We ran DFT-r2SCAN on B₄AsP₃ in Cm and found that its cell volume (Z = 2) is 194.5 Å³.
We ran DFT-r2SCAN on Bi₂MoO₆ in Cmce and found that its unit cell volume (36 atoms) is 481.3 Å³.
We ran r²SCAN+D3(BJ)-ATM on MgHg₄STe₄ in I4̄m2 and found that its volume of the conventional unit cell is 653.0 Å³ and its number of formula units Z is 2.
We ran HISS on Hf6Al3C2N in C2/m and found that its cell volume V is 387.6 Å³ and its number of formula units Z is 2.
We ran DFT-PBE on pyrite-type CdSe₂ and found that its unit cell volume is 307.1 Å³ and its number of formula units Z is 4.
We ran DFT-PBEsol on Ti₄RuZn in P4/mmm and found that its cell volume V is 91.41 Å³ and its number of atoms in the cell is 6.
When Mn₇CoGa₂ in Pmn2₁ is calculated with DFT-r2SCAN, the conventional cell volume (Z = 2) is 279.4 Å³.
We ran DFT-PBEsol on CaMg₂Ag₂ in I4/mmm and found that its volume of the conventional unit cell is 227.6 Å³ and its number of formula units Z is 2.
When Sc₅Ga₃ in P4/mmm is calculated with MACE-MPA-0 (machine-learned potential) (remark: doubtful: it relaxed to a cell whose proportions differ from the given one's by over 8%), the volume of the unit cell (Z = 1) is 166.0 Å³ and the volume per atom is 20.75 Å³.
We ran DFT-r2SCAN on NaInS₂ in R3̄m and found that its unit cell volume (hexagonal axes, 12 atoms) is 251.9 Å³.
When Cd4SSe2Te in P4/mmm is calculated with DFT-PBEsol, the conventional cell volume is 184.1 Å³ and the number of formula units Z is 1.
We ran DFT-PBEsol on In₂GaAlAs₄ in Pm and found that its cell volume is 202.7 Å³ and its number of formula units Z is 1.
We ran r²SCAN+D3(BJ) on TaMo₃Se₈ in P6̄m2 and found that its cell volume V (12 atoms) is 250.5 Å³.
We ran PET-MAD-S 1.6 (machine-learned potential) on ordered CdS₀.₈Se₀.₂ in R3m and found that its cell volume V (hexagonal axes) is 780.7 Å³ and its number of atoms in the cell is 30.
We ran DFT-r2SCAN on Li3TiSbO6 in C2 and found that its cell volume (Z = 2) is 227.7 Å³ and its volume per atom is 10.35 Å³.
We ran DFT-r2SCAN on Ti3Nb2C5 in C2/m and found that its unit cell volume is 212.2 Å³ and its number of atoms in the cell is 20.